Formula, Symmetry, Theory, E above hull [meV atom⁻¹], Cohesive energy of the solid [eV per atom], Electronic density of states at the Fermi level N(EF) [per eV per atom], Unrenormalized Sommerfeld coefficient γ0 [mJ/(mol K²)], ρ [g cm⁻³], ΔEf with SOC [eV per atom]
Y3BBi, Cmmm, r2SCAN+rVV10, 101, 4.95, 0.42, 4.95, 6.28, -0.551